First-principles data

At the DFT-PBE level, BaCaSn2O6 (P4mm, no. 99) shows a unit-cell volume of 142.3 Å³ and a number of formula units Z of 1.

At the HSE06+D3(BJ) level, Al6Te2Se3S (P3m1, no. 156) shows a unit-cell volume of 299.8 Å³ and a number of formula units Z of 1.

At the DFT-PBE level, Hf2ZrNbO8 (P-4m2, no. 115) shows a volume of the unit cell (12 atoms) of 134.4 Å³.

According to r2SCAN+U, Fr6NiSi2O8 (P-1, no. 2) has a cell volume of 387.6 Å³ and a number of atoms in the cell of 17.

At the r2SCAN+rVV10 level, V4TeSe (Imma, no. 74) shows a cell volume V of 414.7 Å³ and a number of formula units Z of 4.

At the MACE-MPA-0 (machine-learned potential) level, Cu3Fe (Fm-3m, no. 225) shows a unit cell volume (16 atoms) of 194.2 Å³ and a volume per atom of 12.14 Å³.

According to DFT-PBE, RuNbO4 (Cmmm, no. 65) has a unit cell volume of 137.5 Å³ and a number of formula units Z of 2.

At the optB86b-vdW level, CsBiGeS4 (P21/c, no. 14) shows a conventional cell volume (Z = 4) of 789.3 Å³.

According to r2SCAN+rVV10, Ba2ZnP2 (Cmc21, no. 36) has a unit cell volume of 591.2 Å³, a number of atoms in the cell of 20 and a volume per atom of 29.56 Å³.

At the DFT (LDA) level, B20 RuSi shows a unit cell volume of 101.4 Å³ and a number of formula units Z of 4.

According to DFT (r2SCAN), Y3As2PO12 (C222, no. 21) has a volume of the conventional unit cell of 794.1 Å³, a number of atoms in the cell of 36 and a volume per atom of 22.06 Å³.

At the DFT (r2SCAN) level, BaHf6Ta2Sb4S24 (C2/m, no. 12) shows a conventional cell volume of 2147 Å³, a number of formula units Z of 2 and a volume per atom of 29.01 Å³.

At the DFT (r2SCAN) level, RbMn(CN)3 (P21/c, no. 14) shows a unit-cell volume of 534.7 Å³ and a number of atoms in the cell of 32.

According to r2SCAN+rVV10, scheelite-type SrZnF4 has a cell volume V of 339.1 Å³, a number of formula units Z of 4 and a volume per atom of 14.13 Å³.

According to DFT-PBEsol, antiperovskite Fe3ZnC has a cell volume of 51.75 Å³ and a number of formula units Z of 1.

According to hybrid DFT (HSE06), VBiO5 (C2/c, no. 15) has a conventional cell volume of 440.3 Å³, a number of formula units Z of 4 and a volume per atom of 15.72 Å³.

According to DFT-PBEsol, KYSO (P2/m) has a cell volume of 172.4 Å³ and a number of formula units Z of 2.

According to DFT (r2SCAN), ZrTiAg4 (P4/mmm, no. 123) has a cell volume (6 atoms) of 107.9 Å³.

According to PET-OMat-S (machine-learned potential), PdNiTe (Pnma, no. 62) has a volume of the unit cell (12 atoms) of 204.3 Å³ and a volume per atom of 17.02 Å³.

At the DFT (r2SCAN) level, Sc3N (P-3m1) shows a cell volume of 145.4 Å³ and a number of atoms in the cell of 8.

According to DFT (LDA), LiB (P63/mmc, no. 194) has a cell volume of 41.18 Å³, a number of formula units Z of 2 and a volume per atom of 10.29 Å³.

According to DFT (r2SCAN), TiZrN2 (C2/m, no. 12) has a unit-cell volume of 174.0 Å³, a number of formula units Z of 4 and a volume per atom of 10.87 Å³.

According to DFT-PBEsol, HgGeF6 (R-3, no. 148) has a cell volume V (hexagonal axes, Z = 3) of 331.3 Å³.

According to DFT (r2SCAN), Cu2CoSn3S8 (R-3m, no. 166) has a cell volume (hexagonal axes) of 815.2 Å³ and a number of formula units Z of 3.

At the DFT (r2SCAN) level, Mn2Co3Al (Cmmm, no. 65) shows a unit cell volume of 136.7 Å³ and a number of formula units Z of 2.

According to r2SCAN+rVV10, GeV3OS4 (P3, no. 143) has a volume of the conventional unit cell of 1195 Å³ and a number of formula units Z of 8.

At the MACE-MPA-0 (machine-learned potential) level, Pd3Bi2CuSn2 (Pmm2, no. 25) shows a unit cell volume (8 atoms) of 174.0 Å³ and a volume per atom of 21.75 Å³.

At the DFT-PBE level, rhombohedral KNbO3 shows a conventional cell volume (hexagonal axes) of 199.5 Å³, a number of formula units Z of 3 and a volume per atom of 13.30 Å³.

At the DFT (r2SCAN) level, Au3Ag2In4 (P3m1, no. 156) shows a volume of the unit cell of 203.7 Å³, a number of formula units Z of 1 and a volume per atom of 22.63 Å³.

At the r2SCAN+rVV10 level, HgZn2O3 (C2/c) shows a cell volume of 328.1 Å³ and a number of formula units Z of 4.

At the r2SCAN+rVV10 level, AuInTe2 (C2/c) shows a unit cell volume of 1006 Å³ and a number of atoms in the cell of 32.

According to DFT (r2SCAN), BaAgSn3 (I4mm, no. 107) has a volume of the unit cell of 290.4 Å³ and a number of atoms in the cell of 10.